{"compound": "VNbCa2O6", "space_group": "P-1", "method": "r²SCAN+U shifted to the HSE06 gap", "computed offset of the absorption onset above the band gap [eV]": 0.97, "direct optical absorption onset E_onset at 10 μm⁻¹ [eV]": 3.67, "direct contribution to the absorption coefficient at 589 nm [per μm]": 0.00, "photovoltaic efficiency limit of a 0.5 μm film from direct optical transitions [%]": 7.9}
{"compound": "PaMnLiSe4", "space_group": "Imma", "method": "r²SCAN+rVV10 shifted to the HSE06 gap", "computed offset of the absorption onset above the band gap [eV]": 0.20, "direct optical absorption onset E_onset at 10 μm⁻¹ [eV]": 2.23, "direct contribution to the absorption coefficient at 589 nm [per μm]": 7.4, "photovoltaic efficiency limit of a 0.5 μm film from direct optical transitions [%]": 21.7}
{"compound": "PuZnCl6", "space_group": "P-31m", "method": "r²SCAN+rVV10 shifted to the HSE06 gap", "computed offset of the absorption onset above the band gap [eV]": 0.07, "direct optical absorption onset E_onset at 10 μm⁻¹ [eV]": 3.89, "direct contribution to the absorption coefficient at 589 nm [per μm]": 0.00, "photovoltaic efficiency limit of a 0.5 μm film from direct optical transitions [%]": 5.8}
{"compound": "VMnCuO4", "space_group": "Cmcm", "method": "r²SCAN+U shifted to the HSE06 gap", "computed offset of the absorption onset above the band gap [eV]": 0.10, "direct optical absorption onset E_onset at 10 μm⁻¹ [eV]": 2.65, "direct contribution to the absorption coefficient at 589 nm [per μm]": 0.00, "photovoltaic efficiency limit of a 0.5 μm film from direct optical transitions [%]": 11.5}
{"compound": "PuCs3Cl7", "space_group": "Cm", "method": "r²SCAN+rVV10 shifted to the HSE06 gap", "computed offset of the absorption onset above the band gap [eV]": 0.04, "direct optical absorption onset E_onset at 10 μm⁻¹ [eV]": 3.75, "direct contribution to the absorption coefficient at 589 nm [per μm]": 0.00, "photovoltaic efficiency limit of a 0.5 μm film from direct optical transitions [%]": 9.7}
{"compound": "ZrCe3Rb3Se8", "space_group": "R-3m", "method": "r²SCAN+rVV10 shifted to the HSE06 gap", "computed offset of the absorption onset above the band gap [eV]": 0.30, "direct optical absorption onset E_onset at 10 μm⁻¹ [eV]": 4.41, "direct contribution to the absorption coefficient at 589 nm [per μm]": 0.00, "photovoltaic efficiency limit of a 0.5 μm film from direct optical transitions [%]": 7.9}
{"compound": "VTlTeO6", "space_group": "P312", "method": "r²SCAN shifted to the HSE06 gap", "computed offset of the absorption onset above the band gap [eV]": 1.04, "direct optical absorption onset E_onset at 10 μm⁻¹ [eV]": 2.66, "direct contribution to the absorption coefficient at 589 nm [per μm]": 0.42, "photovoltaic efficiency limit of a 0.5 μm film from direct optical transitions [%]": 13.0}
{"compound": "ZnHg2Te3", "space_group": "Cc", "method": "r²SCAN+rVV10 shifted to the HSE06 gap", "computed offset of the absorption onset above the band gap [eV]": 0.05, "direct optical absorption onset E_onset at 10 μm⁻¹ [eV]": 2.03, "direct contribution to the absorption coefficient at 589 nm [per μm]": 11, "photovoltaic efficiency limit of a 0.5 μm film from direct optical transitions [%]": 20.7}